Calculations on orthorhombic GaLiS2 with DFT (r2SCAN) yield a mh* (∥ a) of 0.63 m0, a hole effective mass along [010] of 1.9 m0 and a c-axis hole mass mh,c of 2.2 m0. With r2SCAN+rVV10 with HSE06 band edges, we obtain for HfSSe/PtSeTe bilayer (remark: unreliable, as it has next to no gap) a band offset CBM(HfSSe) − CBM(PtSeTe) of -0.964 eV.